Simulation summary

Compound	Space group	Method	Energy width ΔE of the hyperbolic window [eV]	Mean imaginary dielectric constant ε₂ due to interband transitions at wavelengths of 800 to 2500 nm
CaRhSn	Pnma	r2SCAN meta-GGA	0.00	32